Computed values

Formula, Symmetry, Functional, Remark, Result
Si2GeC, P-4m2, PBEsol, -, unit-cell volume 60.03 Å³; number of formula units Z 1
GaGeO2N, No. 12, r2SCAN, -, unit-cell volume 207.6 Å³; number of formula units Z 4
FeB (iron monoboride), No. 62, LDA, -, cell volume 60.18 Å³; number of atoms in the cell 8
Y2HfO5 (yttrium hafnium oxide), No. 63, r2SCAN, -, volume of the conventional unit cell 496.0 Å³; number of atoms in the cell 32; volume per atom 15.50 Å³
Ti3CN2, No. 164, r2SCAN, -, volume of the conventional unit cell (6 atoms) 58.14 Å³
intermetallic MoAl2, No. 65, PBE, -, cell volume 183.8 Å³; number of atoms in the cell 12
In7PAs2Sb4, R3m, PBEsol, -, "cell volume (hexagonal axes, 42 atoms) 1319 Å³"
Cd3ZnTe4, P-43m, Stillinger-Weber (force field), -, cell volume 260.1 Å³; number of formula units Z 1
TaNb2WO8 (tantalum niobium tungsten oxide), No. 2, PET-OMAD-S (machine-learned potential), -, unit cell volume 138.0 Å³; number of formula units Z 1; volume per atom 11.50 Å³
Y2SbS, No. 166, r2SCAN, -, "cell volume (hexagonal axes, 12 atoms) 304.1 Å³"
AlTa3C4 (aluminum tantalum carbide), No. 12, PBEsol, -, volume of the conventional unit cell (Z = 2) 170.3 Å³; volume per atom 10.64 Å³
tetragonal LiYO2, -, r2SCAN+rVV10, -, unit cell volume 201.8 Å³; number of atoms in the cell 16
Na2FeO2 (sodium iron oxide), No. 164, PBEsol, not the ground state, volume of the conventional unit cell 70.99 Å³; number of atoms in the cell 5
RbNiO6I, P312, PBEsol+U, -, unit cell volume (9 atoms) 136.9 Å³
CrSbBr6, C2, r2SCAN+U+rVV10, -, unit cell volume (16 atoms) 485.9 Å³
InBiO2 (indium bismuth oxide), No. 166, r2SCAN, -, volume of the unit cell (hexagonal axes) 201.7 Å³; number of formula units Z 3
intermetallic Fe7InAl4, No. 164, PBEsol, -, volume of the conventional unit cell (12 atoms) 150.0 Å³
intermetallic AgSn2, No. 140, HSE06, -, volume of the conventional unit cell 285.9 Å³; number of atoms in the cell 12
CsLu7Se11, Cmce, PBEsol, -, cell volume (Z = 8) 4218 Å³
La3BiSe2 (lanthanum bismuth selenide), No. 164, PBEsol, -, unit cell volume (Z = 1) 178.7 Å³
intermetallic CaPd2Cd, No. 225, r2SCAN, -, unit cell volume 303.3 Å³; number of formula units Z 4
BaZrAs2O8, No. 164, PBEsol0, -, cell volume 191.1 Å³; number of atoms in the cell 12
Ti3V2N4 (titanium vanadium nitride), No. 12, r2SCAN, -, unit cell volume 179.4 Å³; number of formula units Z 2
Ca2PdO3 (calcium palladium oxide), No. 71, LAK, -, conventional cell volume (Z = 2) 163.6 Å³
RbLiSO4 (lithium rubidium sulphate), No. 216, MACE-MPA-0 (machine-learned potential), -, unit-cell volume (28 atoms) 475.7 Å³
CsOH (caesium hydroxide), No. 36, BEEF-vdW, -, conventional cell volume (Z = 4) 275.5 Å³
Na2H4InO4Br, No. 129, PBEsol, -, cell volume V (Z = 2) 324.6 Å³; volume per atom 13.53 Å³
intermetallic Ag6ZnGa, No. 123, r2SCAN+SOC, -, cell volume V (Z = 1) 133.4 Å³; volume per atom 16.67 Å³
TlTe2 (thallium telluride), No. 139, r2SCAN, -, unit cell volume 224.0 Å³; number of formula units Z 2; volume per atom 37.33 Å³
B5N4Sb, No. 44, r2SCAN, -, unit cell volume (20 atoms) 161.5 Å³; volume per atom 8.075 Å³
V2Te3, R-3, HISS, not the ground state; doubtful, "unit cell volume (hexagonal axes, Z = 6) 790.3 Å³"
ScTaN2, P63/mmc, r2SCAN, -, unit cell volume (8 atoms) 85.76 Å³